CuRb3Cl5 (Ibam, no. 72) was studied in r2SCAN+rVV10, where its site moments (Cu) equals 0.60 μB. Within r2SCAN, Zn2Rb3F9 (R-3c, no. 167) is found to have a site moments (Zn) of 0.25 μB. Within r2SCAN+rVV10, C12H12EuNaO12 (C222_1, no. 20) is found to have a site moments (Eu) of 5.95 μB. NpAlF6 (Fm-3m, no. 225) was studied in r2SCAN, where its site moments (Np) equals 3.46 μB. Zn4PdSc (F-43m, no. 216) was studied in r2SCAN, where its site moments (Sc) equals 0.13 μB and its site moments (Pd) equals 0.09 μB. MnCr3Nb2 (R-3m, no. 166) was studied in r2SCAN, where its site moments (Nb) equals -0.20 μB and its site moments (Mn) equals 2.53 μB. Within r2SCAN+U+rVV10, CrSb2F12 (P-1, no. 2) is found to have a site moments (Cr) of 3.16 μB. Fe3Rh3Pd2 (Immm) was studied in r2SCAN, where its site moments (Pd) equals 0.39 μB. Within r2SCAN, Cu3ZrY (Cmcm, no. 63) is found to have a site moments (Zr) of 0.13 μB. Within r2SCAN, Cu6Zr5Sc (Immm, no. 71) is found to have a site moments (Sc) of 0.06 μB. Within r2SCAN, CrRu3Ir12 (P4/mmm) is found to have a site moments (Cr) of 2.47 μB. Within r2SCAN, PuTl2F6 (P4_2/mnm, no. 136) is found to have a site moments (Pu) of 3.51 μB. Within r2SCAN, Al2GaIr2FeTi3 (Amm2, no. 38) is found to have a site moments (Fe) of 2.15 μB. Pu2NaCl8 (P-1, no. 2) was studied in r2SCAN+U, where its site moments (Pu) equals 4.26 μB. Within r2SCAN, Cs3SrB2O6 (P-3m1, no. 164) is found to have a site moments (O) of 0.11 μB. GdC6N9 (Cmcm) was studied in r2SCAN, where its site moments (Gd) equals 6.91 μB. Within r2SCAN+U+rVV10, Co2Cs3Br8 (R-3m, no. 166) is found to have a site moments (Co) of 2.49 μB. CrZnBiO5 (P2_1/c, no. 14) was studied in r2SCAN+U, where its site moments (Cr) equals 0.80 μB. TlMoAs2O8 (P-1, no. 2) was studied in r2SCAN+U, where its site moments (Mo) equals 0.55 μB. Np3RhRb2O12 (P-1, no. 2) was studied in r2SCAN, where its site moments (Rh) equals 0.50 μB. RuNi2Nb (P4/mmm, no. 123) was studied in r2SCAN, where its site moments (Nb) equals -0.06 μB, its site moments (Ni) equals 0.29 μB and its site moments (Ru) equals 0.15 μB. Within r2SCAN, Cr2FeRh9 (P4/mmm) is found to have a site moments (Cr) of -2.76 μB and a site moments (Fe) of 3.31 μB. Within r2SCAN+rVV10, Eu2PBr (R-3m) is found to have a site moments (Eu) of 6.80 μB and a site moments (P) of -0.12 μB. Zn2PtBa6 (P2_1/c, no. 14) was studied in r2SCAN, where its site moments (Zn) equals 0.08 μB. InAu2Ba8 (C2/m, no. 12) was studied in r2SCAN, where its site moments (In) equals 0.08 μB. VCr3Te8 (P-1, no. 2) was studied in r2SCAN+rVV10, where its site moments (V) equals 1.48 μB. Within r2SCAN+rVV10, UCdBa2S5 (Cmc2_1, no. 36) is found to have a site moments (U) of 1.89 μB. Within r2SCAN, Ni6CoFe3 (P2_1/m, no. 11) is found to have a site moments (Co) of 1.97 μB. Within r2SCAN, FeCoNiIr (Pmmm) is found to have a site moments (Fe) of 3.16 μB, a site moments (Co) of 2.00 μB, a site moments (Ni) of 0.71 μB and a site moments (Ir) of 0.65 μB. In the lab, NpSb (Fm-3m) shows an ordered moment of 2.5 μB (NaCl type, for Np). neptunium antimonide (NpSb) (Fm-3m, no. 225) was studied in r2SCAN+rVV10, where its site moments (Np) equals 3.78 μB and its site moments (Sb) equals -0.12 μB. ZnIrRhBa (R3m, no. 160) was studied in r2SCAN, where its site moments (Rh) equals 0.33 μB and its site moments (Ir) equals 0.26 μB. Within r2SCAN+U, VCaLiF6 (P312, no. 149) is found to have a site moments (V) of 1.54 μB.